{"formula": "cinnabar-type HgSe", "sg": "P3121", "xc": "r2SCAN+rVV10", "unit-cell volume (6 atoms) [Å³]": 156.7}
{"formula": "sodium iron trifluoride (NaFeF3)", "sg": "Cmcm", "xc": "PBEsol", "unit-cell volume (Z = 4) [Å³]": 229.8}
{"formula": "Zr2TiC3", "sg": "I4/mmm", "xc": "r2SCAN+rVV10", "unit-cell volume (12 atoms) [Å³]": 145.6, "volume per atom [Å³]": 12.13}
{"formula": "chalcopyrite CuInSe2", "sg": "I-42d", "xc": "AM05", "unit-cell volume (Z = 4) [Å³]": 399.2, "volume per atom [Å³]": 24.95}